First-principles data

PBEsol+DMFT gives C1 N1 V4 (space group No. 12) (at the lattice parameters of Ta$_{4}$CN) a maximum long-time d-shell magnetic moment in the paramagnetic phase of 0.324 Bohr magnetons, a largest instantaneous d-shell magnetic moment of 1.936 Bohr magnetons and a quasiparticle mass enhancement of 1.448.

r²SCAN predicts that In3 Na3 S8 Te1 (space group No. 166) has an in-plane (ab) hole effective mass of 0.90 mₑ and an effective hole mass along the crystallographic c axis of 6.5 mₑ.

r²SCAN gives pyrite-type ZnS$_{2}$ a mean atoms-in-molecules (AIM) charge on Zn of 1.02 e and a mean atoms-in-molecules (AIM) charge on S of -0.51 e.

GGA-PBEsol gives ordered Zn$_{0.5}$Cd$_{0.5}$S$_{2}$ (space group No. 14) a mean distance between the S site and its first-shell neighbors of 2.079 Å.

r²SCAN gives Mn1 Ni1 Rh1 Sn1 (space group No. 216) a volumetric mass density of 9.50 g cm⁻³, a ΔE vs. competing phases of 52 meV atom⁻¹, a cohesive energy of 4.52 eV atom⁻¹ and a density of states at the Fermi level of 0.83 per eV per atom.

GGA-PBEsol gives Ge1 Ni1 V1(112) (space group No. 62) (NSP calculation) a surface formation energy of 2.00 J/m2.

r²SCAN predicts that Br7 Cd2 Rb3 (space group No. 139) has an E$_{g}$ (r2SCAN, no SOC) of 2.23 eV.

r2SCAN+rVV10 shifted to the HSE06 gap predicts that Ag1 Br5 U1 (space group No. 15) has an index of refraction at 33° to the a-axis for a wavelength of 589 nm of 1.93, a n$_{b}$(589 nm) of 2.03 and a n(589 nm) at 53° from c of 2.05.

r2SCAN+U predicts that Li3In3CrCl8 (space group C2/m) has an on-site magnetic moment m_Cr of 3.48 Bohr magnetons.

r2SCAN+rVV10 predicts that chalcopyrite CaGeN$_{2}$ (100) on a eulytite-type Bi$_{4}$Ge$_{3}$O$_{12}$ (110) substrate has a work per unit area to separate the interface into two free surfaces of 2.34 J/m2, a closest atomic contact across the interface of 1.80 Å and an interface dipole of -0.40 eV.

r²SCAN predicts that Ag1 La2 Y1 (space group No. 99) (at the lattice parameters of MgLa$_{2}$Y) has a mean nearest-neighbor separation of 3.347 Å and an average nearest-neighbor distance at the 12-coordinate Ag site of 3.427 Å.

r2SCAN+U gives SrFe2O4 (space group P21/c) a largest local spin moment inside an integration sphere of 3.69 Bohr magnetons, a mean spin-splitting energy over the uppermost 1 eV of the occupied bands of 0.009 eV, an avg. spin splitting (CBM to CBM + 1 eV) of 0.004 eV and an energy difference E$_{non}$-AM − E$_{AM}$ between the most stable non-altermagnetic and altermagnetic orders of 33 meV per magnetic atom.

MS1 gives C$_{30}$H$_{18}$ (space group No. 14) (at a pressure of 4 GPa) a harmonic mean of the directional hole effective masses of 0.893 mₑ.

r²SCAN predicts that Ge1 In7 Sr2 (space group No. 115) has a magnitude of C$_{Q}$(Ge) of 40.5 MHz and a frequency of the uppermost Ge NQR line of 6.75 MHz.

GGA-PBEsol gives ordered AlSb$_{0.5}$As$_{0.5}$ (space group No. 123) an atomic volume of 20.7 A^3/atom.

r2SCAN+rVV10 gives Cr1 Ge1 In2 Se6 (space group No. 15) an electric field gradient (EFG) V$_{zz}$ at indium nuclei of 9.85 ×10²¹ V/m², a quadrupole asymmetry parameter for indium of 0.54, a magnitude of C$_{Q}$(In) of 184 MHz, a frequency of the uppermost In NQR line of 29.9 MHz, an electric field gradient (EFG) V$_{zz}$ at chromium nuclei of 0.96 ×10²¹ V/m² and a quadrupole asymmetry parameter for chromium of 0.91.

r2SCAN+rVV10 gives Br7 Cs1 Ge2 Rb2 (space group No. 12) a magnitude of C$_{Q}$(Rb) of 4.79 MHz, a frequency of the uppermost Rb NQR line of 2.40 MHz, an electric field gradient (EFG) V$_{zz}$ at germanium nuclei of -1.46 ×10²¹ V/m², a quadrupole asymmetry parameter for germanium of 0.95, a magnitude of C$_{Q}$(Ge) of 6.94 MHz and a frequency of the uppermost Ge NQR line of 1.07 MHz.

r²SCAN gives GaAl3O6 (space group R3) (no spin) an atomic volume of 8.8 A^3/atom.

r2SCAN+SOC gives holes in F3 Ir1 (space group No. 167) (remark: The undoped crystal's own electrons and holes change the coefficient by 10 μV/K or more up to 10¹⁸ per cm³ at 900 K, and the second set's often at heavier doping and lower temperature too. Those values hang on the gap, and on giving electrons and holes the same relaxation time. r2SCAN usually makes a gap too narrow. HSE06 gives these bands a gap of 3.11 eV) a S (600 K, doping 1e+18 cm⁻³) of 795 uV/K, a S (600 K, doping 1e+19 cm⁻³) of 597 uV/K, a S (600 K, doping 1e+20 cm⁻³) of 400 uV/K and a S (600 K, doping 1e+21 cm⁻³) of 214 uV/K.

r²SCAN predicts that Ag1 In1 La2 Rh1 (space group No. 11) has an Ag 4d orbital occupancy per atom of 9.7, a normalized first moment of the occupied Ag 4d projected density of states about E$_{F}$ of -5.13 eV, an In 5s orbital occupancy per atom of 1.2, a normalized first moment of the occupied In 5s projected density of states about E$_{F}$ of -5.65 eV, an In 5p orbital occupancy per atom of 2.2 and a normalized first moment of the occupied In 5p projected density of states about E$_{F}$ of -2.36 eV.

r²SCAN gives Ni1 Rh1 Y2 (space group No. 123) an absorption cross section per particle volume (C$_{abs}$/V) for a small sphere immersed in water, 400 to 700 nm of 22 μm²/μm³ and an absorption cross section per particle volume (C$_{abs}$/V) for a small sphere immersed in water, 700 to 1350 nm of 6.6 μm²/μm³.

GGA-PBEsol gives MgZrN2 (space group R-3m) (-2% biaxial strain in the (0001) plane) a strain energy of 15.28 meV atom⁻¹ and an average in-plane stress (tensile positive) of -10.96 GPa.

r2SCAN+rVV10 predicts that C$_{9}$H$_{10}$N$_{4}$O (space group No. 2) has a C 2p orbital occupancy per atom of 2.6, an occupied C 2p band center relative to the valence band maximum of -5.35 eV, a H 1s orbital occupancy per atom of 0.6, an occupied H 1s band center relative to the valence band maximum of -6.55 eV, an O 2p orbital occupancy per atom of 4.2 and an occupied O 2p band center relative to the valence band maximum of -4.86 eV.

GGA-PBEsol predicts that ordered In$_{0.6}$Ga$_{0.2}$Al$_{0.2}$P (space group No. 160) has a softest optical mode frequency at q = 0 (negative if unstable) of 41.91 cm^-1.